Simulation summary

Compound & Symmetry & Method & Result \\
\hline
ZnGeP2 & Fdd2, orthorhombic & AM05 & volume of the unit cell (32 atoms) 636.2 Å³ \\
Sr2HfZrO6 & P4/mmm, tetragonal & SevenNet-l3i5+D3(BJ) (machine-learned potential) & unit cell volume 142.6 Å³; number of formula units Z 1 \\
MgSn2As2 & R-3m, rhombohedral & MACE-MPA-0 (machine-learned potential) & volume of the unit cell (hexagonal axes, 15 atoms) 368.8 Å³ \\
Cs2SeS2 & Cmc21 & r²SCAN+D3(BJ)-ATM & unit cell volume (Z = 4) 694.6 Å³ \\